With r2SCAN+U, we obtain for NaYNiWO6 [P21, #4] a splitting between the top valence band and the next same-spin band of 0.00 eV.
Calculations on Ca2Ag2In [P4/mbm, #127] with DFT-r2SCAN yield a density of electronic states at εF of 0.52 per eV per atom.
Calculations on TiPo [P63/mmc, #194] with DFT-HSE06 yield an average DOS within approximately ±0.4 eV of the Fermi level of 0.556 states/eV per atom.
With DFT-r2SCAN, we obtain for MgIr2Zn6 [R-3m] a mean atomic volume of 13.9 Å^3/atom.
With DFT-r2SCAN, we obtain for orthorhombic BaNi2P4 a Ba RMS displacement per axis at 298 K of 0.096 Å, a Ni RMS displacement per axis at 298 K of 0.076 Å and a P RMS displacement per axis at 298 K of 0.074 Å.
Calculations on erbium phosphide [Fm-3m, #225] (ε_biax = +1.2% in the (110) plane) with PET-OMat-S (machine-learned potential) (remark: not the ground state) yield a strain-induced change in total energy of 3.480 meV atom⁻¹ and a half-trace of the in-plane stress tensor (compression negative) of 2.080 GPa.
With HSE06 + SOC, we obtain for electrons as charge carriers in AgPt2Se3 [P-3m1, #164] a highest power factor normalised by the relaxation time at 300 K with a Seebeck coefficient of magnitude no less than 100 microvolts per K of 21 ×10¹⁰ W/(m K² s).
Calculations on Ba8Ga2Sn [C2/m, #12] with DFT-r2SCAN yield a Ba-5d N(EF) per eV per Ba atom of 0.40, a Ga-4s N(EF) per eV per Ga atom of 0.025, a Ga-4p N(EF) per eV per Ga atom of 0.34, a Sn-5s N(EF) per eV per Sn atom of 0.023 and a Sn-5p N(EF) per eV per Sn atom of 0.13.